Computed values

We ran DFT-PBEsol on SrCa3Sb8 (Cm) and found that its mean distance from Sr to its 10 nearest neighbours is 3.393 Å and its mean distance from Ca to its 10 nearest neighbours is 3.349 Å.